DFT results

rhombohedral GaH2N [#160] by PBEsol on HSE06 bands + SOC → c-axis electron mobility at 300 K 125.2 cm² V⁻¹ s⁻¹